Pt2GeSi2 (#11) was studied in PET-MAD-S 1.6 (machine-learned potential), where its cell volume V (Z = 2) equals 170.2 Å³.

LuPdSi (#194) was studied in DFT (r2SCAN), where its unit cell volume (Z = 2) equals 109.3 Å³.

Within PET-OMAD-S (machine-learned potential), Ga2PAs (#31) is found to have a unit-cell volume of 170.8 Å³, a number of formula units Z of 2 and a volume per atom of 21.35 Å³.

Within DFT (r2SCAN), KGeSb (#186) is found to have a unit-cell volume (Z = 2) of 192.8 Å³.

Within DFT (r2SCAN), ScZrAu4 (#123) is found to have a volume of the conventional unit cell of 111.1 Å³, a number of atoms in the cell of 6 and a volume per atom of 18.52 Å³.

ordered PbSe0.8Te0.2 (#119) was studied in DFT (PBEsol), where its volume of the conventional unit cell equals 808.7 Å³, its number of atoms in the cell equals 20 and its volume per atom equals 40.44 Å³.

Within HSEsol, ordered CuAl0.5In0.5W2O8 (#5) is found to have a volume of the unit cell (48 atoms) of 524.2 Å³.

Within DFT (r2SCAN), TaPt2 (I4/mmm) is found to have a volume of the unit cell of 96.90 Å³, a number of atoms in the cell of 6 and a volume per atom of 16.15 Å³.